Simulation summary

tetragonal intermetallic BaMgAl3 (No. 119) / OFR2 / cell volume (Z = 2) 246.2 Å³